r2SCAN and r2SCAN+rVV10 run on CsErSiS4 in P212121 finished: refractive index for polarisation parallel to the a-axis = 2.159, nb = 2.119, nc = 1.953
r2SCAN and r2SCAN+rVV10 run on MgZnSe2 in Pmc21 finished: refractive index for polarisation parallel to the a-axis = 2.281, nb = 2.251, nc = 2.283
DFT-r2SCAN run on Ga2TeSeS in Cc finished: n for E ∥ (θ = 63° from z, φ = 0° from x) = 2.572, nb = 2.606, n for E ∥ (θ = 27° from z, φ = 180° from x) = 2.714
DFT-r2SCAN run on Ca2TiO(PO4)2 in Cc finished: nb = 1.840, n for E ∥ (θ = 52° from z, φ = 180° from x) = 1.849, n for E ∥ (θ = 38° from z, φ = 0° from x) = 1.924
DFT-r2SCAN run on AlPO4 in I-4 finished: ordinary index of refraction no (E ⊥ c) = 1.445, nc = 1.448; vs experimental value: AlPO4 (phase not stated): refractive index = 1.5369 (single crystal, at 400 nm, in the basal plane, 298 K); AlPO4 (rhombohedral): refractive index = 1.5116 (single crystal, at 2000 nm, along c, 298 K)
DFT-r2SCAN run on SnTaV3O12 in R3c finished: ordinary index of refraction no (E ⊥ c) = 1.952, nc = 1.896
DFT-r2SCAN run on Ba3Ta6Si4O26 in P-62m finished: ordinary index of refraction no (E ⊥ c) = 1.909, nc = 2.048
DFT-r2SCAN run on BaGeTeO6 in P312 finished: ordinary index of refraction no (E ⊥ c) = 1.839, nc = 1.725
DFT-r2SCAN run on Mg3Ti2O7 in Cmc21 finished: refractive index for polarisation parallel to the a-axis = 2.124, nb = 2.192, nc = 2.177
r2SCAN and r2SCAN+rVV10 run on Sr2GeSe2S2 in Ama2 finished: refractive index for polarisation parallel to the a-axis = 2.309, nb = 2.195, nc = 2.309
r2SCAN and r2SCAN+rVV10 run on orthorhombic potassium tetrathioantimonate finished: refractive index for polarisation parallel to the a-axis = 1.934, nb = 1.916, nc = 1.927
DFT-r2SCAN run on Sc4Ti3O12 in P1 finished: n for E ∥ (θ = 27° from z, φ = 73° from x) = 2.276, n for E ∥ (θ = 79° from z, φ = −39° from x) = 2.310, n for E ∥ (θ = 65° from z, φ = −134° from x) = 2.357
DFT-r2SCAN run on ordered BeSn0.5Si0.5P2 in I-4 finished: ordinary index of refraction no (E ⊥ c) = 3.072, nc = 3.024
DFT-r2SCAN run on AgBiCr4O14 in I4 finished: ordinary index of refraction no (E ⊥ c) = 2.266, nc = 2.062
DFT-r2SCAN run on silicon(IV) oxide in C222 finished: refractive index for polarisation parallel to the a-axis = 1.396, nb = 1.384, nc = 1.408; vs experimental value: SiO2 (phase not stated): refractive index = 1.544 (in the basal plane, birefringent crystal); SiO2 (α quartz, P3121): refractive index = 1.55 (single crystal, at 589 nm, along c)
DFT-r2SCAN run on BaAg2SnTeS3 in P1 finished: n for E ∥ (θ = 80° from z, φ = −149° from x) = 2.470, n for E ∥ (θ = 62° from z, φ = 116° from x) = 2.636, n for E ∥ (θ = 30° from z, φ = −42° from x) = 2.758